Compound & Space group & Functional & Remark & Result \\
\hline
Sb$_3$As & R$\bar{3}$m & optB88-vdW & - & unit cell volume (hexagonal axes, 24 atoms) 765.0 Å³; volume per atom 31.87 Å³ \\
Pd$_3$Au$_3$Cu$_3$In$_2$Sn & P$\bar{1}$ & DFT-r2SCAN & - & unit cell volume 193.2 Å³; number of atoms in the cell 12 \\
MgZnI$_4$ & P2/m & PBE+D3(BJ) & - & unit cell volume 194.6 Å³; number of formula units Z 1; volume per atom 32.43 Å³ \\
CuHgF$_7$ & C2/c & DFT-r2SCAN & - & unit cell volume (36 atoms) 563.4 Å³ \\
PbSe & Cmcm & GFN1-xTB (tight binding) & doubtful: it relaxed to a cell whose proportions differ from the given one's by over 8% & unit cell volume (Z = 4) 207.4 Å³ \\
Sr$_3$Al$_2$HfO$_8$ & P$\bar{3}$m1 & DFT-r2SCAN & - & unit cell volume 193.6 Å³; number of formula units Z 1 \\
GaSb & - & MACE-MPA-0 (machine-learned potential) & - & unit cell volume (8 atoms) 238.7 Å³ \\
Ba7Cd2Zn4Hf4O21 & Cmmm & DFT-r2SCAN & - & unit cell volume (Z = 2) 1209 Å³ \\
ZrTi$_6$Si$_4$ & R$\bar{3}$m & PET-OMAD-S (machine-learned potential) & - & unit cell volume (hexagonal axes) 511.5 Å³; number of atoms in the cell 33 \\
Sr$_2$SeAt$_2$ & P$\bar{3}$m1 & r²SCAN+rVV10 & - & unit cell volume 200.6 Å³; number of formula units Z 1 \\
RbBiO$_2$ & Ima2 & DFT-r2SCAN & - & unit cell volume (Z = 4) 373.9 Å³; volume per atom 23.37 Å³ \\
Ti2Pt2SnSi & P-4m2 & HSE12s & - & unit cell volume 107.6 Å³; number of atoms in the cell 6 \\
LuIrSe$_3$ & R$\bar{3}$ & DFT-r2SCAN & - & unit cell volume (hexagonal axes) 677.7 Å³; number of formula units Z 6; volume per atom 22.59 Å³ \\
Au & - & revPBE & - & unit cell volume (4 atoms) 72.71 Å³ \\
Li$_2$SrSiS$_4$ & I$\bar{4}$2m & DFT-r2SCAN & - & unit cell volume (16 atoms) 327.7 Å³; volume per atom 20.48 Å³ \\
Ba$_2$AlGaSn$_2$H$_2$ & P3m1 & DFT-r2SCAN & - & unit cell volume (16 atoms) 389.8 Å³; volume per atom 24.36 Å³ \\